With vdW-DF2, we obtain for Cs₂P₂Se₆Sn (P2₁/c) a unit cell volume (44 atoms) of 1620 Å³.
Calculations on Nb₇Ru (Im-3m) with HISS yield a unit cell volume (16 atoms) of 273.4 Å³.
With PBE, we obtain for Ag₅C₂CrMg₂ (P4/mbm) a unit cell volume of 310.4 Å³, a number of formula units Z of 2 and a volume per atom of 15.52 Å³.
Calculations on ZnAlAsS (Pmn21) with r2SCAN yield a unit cell volume of 169.5 Å³, a number of atoms in the cell of 8 and a volume per atom of 21.19 Å³.
Calculations on Cu₃HfS₄ (I-42m) with HSE06 yield a unit cell volume (Z = 2) of 315.0 Å³ and a volume per atom of 19.69 Å³.
Calculations on TaW₄ (I4/m) with HISS yield a unit cell volume of 160.8 Å³ and a number of atoms in the cell of 10.
With rev-vdW-DF2, we obtain for lithium gallium selenide (I-42d) a unit cell volume (Z = 4) of 380.7 Å³.
With r2SCAN, we obtain for Al₃In₂RhY₃ (P-62m) a unit cell volume (Z = 1) of 196.3 Å³ and a volume per atom of 21.81 Å³.
With r2SCAN, we obtain for ZrAuAl (P63/mmc) a unit cell volume (6 atoms) of 110.5 Å³.
Calculations on Co₃S₄Zn (P-4m2) with r2SCAN yield a unit cell volume (8 atoms) of 146.6 Å³.
Calculations on zinc-blende AlAs (F-43m) with PBEsol yield a unit cell volume of 183.4 Å³ and a number of atoms in the cell of 8.
Calculations on H₅Ti₄ (P-42m) with PET-OMat-S (machine-learned potential) yield a unit cell volume of 82.25 Å³ and a number of formula units Z of 1.
With r2SCAN, we obtain for CsLiZnO2 (P3m1) a unit cell volume of 74.15 Å³ and a number of atoms in the cell of 5.
With r2SCAN, we obtain for UZr2TaN4 (R3m) a unit cell volume (hexagonal axes) of 293.5 Å³ and a number of formula units Z of 3.
With PBEsol, we obtain for geikielite (magnesium titanate) a unit cell volume (hexagonal axes, 30 atoms) of 306.5 Å³ and a volume per atom of 10.22 Å³.
Calculations on CaInPd (Pnma) with r2SCAN yield a unit cell volume of 271.4 Å³ and a number of formula units Z of 4.
Calculations on HfSe₆SnZr (P3m1) with PBE+D3(BJ) yield a unit cell volume of 223.1 Å³, a number of atoms in the cell of 9 and a volume per atom of 24.79 Å³.
Calculations on WC-type niobium nitride with PBEsol yield a unit cell volume (2 atoms) of 21.28 Å³.
With PBEsol, we obtain for SeSn₃Te₂ (I4/mmm) a unit cell volume of 354.6 Å³, a number of formula units Z of 2 and a volume per atom of 29.55 Å³.
Calculations on Ag2CdSiSeS3 (Cm) with HSE06 yield a unit cell volume of 372.6 Å³ and a number of formula units Z of 2.
With r2SCAN, we obtain for PbY (I4₁/amd) a unit cell volume of 465.0 Å³, a number of formula units Z of 8 and a volume per atom of 29.06 Å³.
With r2SCAN, we obtain for sodium hexafluorohafnate (P-62m) a unit cell volume of 99.81 Å³ and a number of atoms in the cell of 9.
With r2SCAN+U, we obtain for Mo₃O₆W (R3) a unit cell volume (hexagonal axes) of 360.9 Å³, a number of formula units Z of 3 and a volume per atom of 12.03 Å³.
With r2SCAN, we obtain for LaPd11Ag24 (Cm) a unit cell volume (72 atoms) of 1218 Å³.
Calculations on Rh₃SnSr₂ (R-3m) with r2SCAN+D3(BJ)-ATM+SOC yield a unit cell volume (hexagonal axes) of 366.3 Å³ and a number of atoms in the cell of 18.
With GFN1-xTB (tight binding), we obtain for HfTi4N5 (I4/m) a unit cell volume of 186.5 Å³, a number of formula units Z of 2 and a volume per atom of 9.325 Å³.
With r2SCAN+rVV10, we obtain for schreibersite (triiron phosphide) a unit cell volume of 360.0 Å³, a number of atoms in the cell of 32 and a volume per atom of 11.25 Å³.
Calculations on Al₇As₆N (R3) with r2SCAN yield a unit cell volume (hexagonal axes, Z = 3) of 859.3 Å³ and a volume per atom of 20.46 Å³.
Calculations on As₃Rb₂ (Fmmm) with HSE06 yield a unit cell volume (Z = 8) of 1461 Å³.
Calculations on CuC₅N₃H₄S (P2₁) with PET-MAD-S 1.6+D3(BJ) (machine-learned potential) yield a unit cell volume of 319.3 Å³ and a number of atoms in the cell of 28.
With HSE06, we obtain for Ni₂P₂Sm (Fmmm) a unit cell volume (20 atoms) of 284.9 Å³ and a volume per atom of 14.24 Å³.
Calculations on SeTeZn₂ (Pmc2₁) with PBEsol yield a unit cell volume of 200.7 Å³ and a number of atoms in the cell of 8.